- CdBeSeTe in P3m1: GGA-PBE volume of the conventional unit cell (8 atoms) 208.6 Å³
- CrVF6 in R-3: GGA-PBEsol cell volume (hexagonal axes) 285.6 Å³, number of atoms in the cell 24
- Sc2Al in I4/mmm: DFT-LDA cell volume V (Z = 2) 119.3 Å³, volume per atom 19.88 Å³
- Al4Ga4P7As in P3m1, No. 156: GFN1-xTB (tight binding) unit cell volume (16 atoms) 352.4 Å³, volume per atom 22.03 Å³
- InAg4Sm in F-43m, No. 216: r²SCAN cell volume V (Z = 4) 488.2 Å³
- CsH5P2O8 in P-1, No. 2: r²SCAN unit cell volume (32 atoms) 386.9 Å³, volume per atom 12.09 Å³
- ordered Si0.5Ge0.5 in P3m1, No. 156: GFN1-xTB (tight binding) unit cell volume 138.2 Å³, number of atoms in the cell 6
- Cd3SeTe2 in C222, No. 21: DFT-LDA unit cell volume 326.9 Å³, number of formula units Z 2
- BiInO3 in R-3: r²SCAN unit cell volume (hexagonal axes, 30 atoms) 429.9 Å³
- Hf4NaS8 in F-43m, No. 216: GGA-PBE conventional cell volume (Z = 4) 1222 Å³
- AuCuCs2Cl2Br4 in I4/mmm, No. 139: HSE unit cell volume (20 atoms) 676.2 Å³
- CuPdEu2P2 in P-6m2, No. 187: r²SCAN cell volume (Z = 1) 120.6 Å³
- CaAg2Ga2 in P4/nmm: r²SCAN conventional cell volume (10 atoms) 205.0 Å³, volume per atom 20.50 Å³
- Al3ZnSr2 in Cm, No. 8: r²SCAN+D3(BJ) unit cell volume 289.8 Å³, number of formula units Z 2
- AlB2P3 in P3m1, No. 156: DFT-LDA unit cell volume 84.22 Å³, number of atoms in the cell 6
- Cr3AgO8 in C2/m, No. 12: r²SCAN+U volume of the conventional unit cell 319.7 Å³, number of formula units Z 2
- ReTeS in F-43m, No. 216: r²SCAN+rVV10 cell volume (Z = 16) 1023 Å³, volume per atom 21.32 Å³
- ZrPd4Si in P-6, No. 174: GGA-PBE unit cell volume (18 atoms) 286.7 Å³, volume per atom 15.93 Å³
- ZnAg2Cl4 in C2, No. 5: GGA-PBEsol unit cell volume (14 atoms) 345.5 Å³
- RbKCs2Te6 in Cm, No. 8: MS2 unit-cell volume 851.4 Å³, number of formula units Z 2, volume per atom 42.57 Å³
- BSCl in P63mc: HSE06+D3 unit cell volume 98.04 Å³, number of formula units Z 2, volume per atom 16.34 Å³
- VRuLa2O6 in P4/mmm, No. 123: GGA-PBE unit-cell volume (Z = 1) 122.8 Å³
- Rb2S2 in Immm, No. 71: r²SCAN+rVV10 conventional cell volume 290.9 Å³, number of formula units Z 2
- ordered GaAs0.2Sb0.8 in R3m, No. 160: GGA-PBEsol volume of the conventional unit cell (hexagonal axes) 820.7 Å³, number of atoms in the cell 30